Simulation summary

According to r2SCAN meta-GGA, PtSe in P4$_{2}$/mmc, tetragonal has a % change in a per 1% change in cell volume of 0.48 and a percent change in lattice parameter c per 1% change in volume of 0.03.

According to r2SCAN+U, Ba$_{6}$PuO$_{8}$ in Fm$\bar{3}$m, cubic has a distance to the convex hull of 20 meV/atom and a crystal density of 6.13 g/cc.

At the r2SCAN meta-GGA level, La$_{2}$Ni$_{3}$AuGe$_{4}$ in P$\bar{4}$m2, tetragonal shows a volume-normalized absorption cross section of a small nanosphere in water (400–700 nm) of 18 μm²/μm³ and a volume-normalized absorption cross section of a small nanosphere in water (700–1350 nm) of 7.4 μm²/μm³.

At the r2SCAN meta-GGA level, CaAuGa$_{3}$ in I4mm, tetragonal shows an EFG V$_{zz}$ (Ca) of 2.06 ×10²¹ V/m², an EFG asymmetry parameter η at the Ca site of 0.00, a magnitude of the Ca quadrupole coupling constant of 2.03 MHz and a highest ν$_{NQR}$(Ca) of 0.435 MHz.